Computed values

[derived from first-order quasi-harmonic phonons in HSE06 (with r²SCAN's k-mesh correction)] GeSi2N4 (No. 11): relaxation strength for thermoelastic damping at room temperature from HSE06 = 0.36 parts per thousand